## Ag4ZnIn7 [P-3m1]
r2SCAN results
4d-projected electron count per Ag site in the occupied bands: 9.8
centroid of the occupied Ag 4d PDOS (E_F = 0): -5.14 eV
3d-projected electron count per Zn site in the occupied bands: 10
centroid of the occupied Zn 3d PDOS (E_F = 0): -7.57 eV
5s-projected electron count per In site in the occupied bands: 1.3
centroid of the occupied In 5s PDOS (E_F = 0): -5.16 eV

## Y3Zn2In [P4/mmm]
r2SCAN results
softest optical mode frequency at q = 0 (negative if unstable): 72.25 cm⁻¹

## amorphous 54SiO2–46MgO (mol%)
r2SCAN results
remark: a learned potential made the glass
formation energy per atom (ΔE_f): -2.914 eV/atom

## CdZnPbGeAs4 [I-4]
PET-OMAD-S (machine-learned potential) results
formation energy from the elements: 0.01 eV/atom

## Sr2Ir4GaGe3 [P-4m2]
r2SCAN results
C11: 203 GPa
C12: 99.3 GPa
C13: 108 GPa
C33: 189 GPa
C44: 55.3 GPa
C66: 60.9 GPa

## Hf2Ga3C4 [P6_3/mmc]
r2SCAN results
total magnetic moment per atom: 0.00 μB/atom

## Tl2InPaTe4 [P2/m]
r2SCAN+rVV10 results
total magnetic moment per atom: 0.00 μB/atom

## La7VO7Se5 [Cmcm]
r2SCAN results
magnetic polarization J: 0.056 T

## CaScSeS [R3m]
HSE06 results
formation energy from the elements: -2.03 eV/atom

## Al4SiC4 [P63mc]
r2SCAN results
S11 + S12 at 0 K: 2.11 1/TPa
S13 at 0 K: -0.28 1/TPa
S33 at 0 K: 2.62 1/TPa

## Al7BN8 [Cm], Al-site Sb (Sb_Al), 4b site (0.34, 0.24, 0.17)
HSE06 results
zero-phonon line (ZPL) for hole capture at q = +1: 2.73 eV
lattice reorganization energy λ (h⁺ capture, initial q = +1): 1.35 eV
mean phonon energy of the q → q + 1 hole-capture transition with q = +1: 70 meV
lower limit on the Huang–Rhys factor for hole capture by a center of charge +1: 19.2
classical barrier ΔE_b for non-radiative hole capture in the +1 charge state: 0.36 eV
PL band maximum ħω_max for radiative capture of a VBM hole in charge state +1: 1.39 eV

## Ho2Au2In [P4/mbm]
r2SCAN results
Δ_SC (no 4f moments): 0.11 meV
pairing gap spread in the absence of 4f magnetic moments: 96 %
London magnetic penetration depth with 4f moments neglected: 60 nm
superconducting ξ with 4f magnetism excluded: 580 nm
renormalized Sommerfeld coefficient γ_0(1 + λ_ep): 11 mJ/(K² mol of formula units)
density of states at the Fermi level for both spins: 0.63 per eV per atom

## CaMg6In2 [P4/mmm]
r2SCAN results
ρ × λ (worst axis): 23.2 ×10⁻¹⁶ Ω m²

## Li4TaNb3O12 [R3]
r2SCAN results
specific heat capacity at 300 K: 0.568 J g⁻¹ K⁻¹

## Mo3Cr on amorphous HfO2
r2SCAN results
remark: a learned potential made the glass
vacuum work function of the electrode cleaved from the insulator: 4.04 eV
unrelaxed W_sep: 2.72 J/m^2

## CdAt3 [C2]
r2SCAN+rVV10 results
E_above_hull: 26 meV per atom
density: 7.02 g/cc
E_form (SOC): -0.287 eV/atom